Ga₀.₇₅In₀.₂₅Se (R3m), configurationally random alloy by HSE06 hybrid DFT -> calculated band-gap energy 1.62 eV
O6 Se1 Sn1 Sr1 (P312) by HSE06 hybrid DFT -> calculated band-gap energy 4.21 eV
Al1 Ge1 Re1 (P4/nmm) by HSE06 hybrid DFT -> calculated band-gap energy 0.83 eV
Ge2 Ni1 Pt1 Ti2 (P4̄m2) by DFT (PBEsol) -> calculated band-gap energy 0.34 eV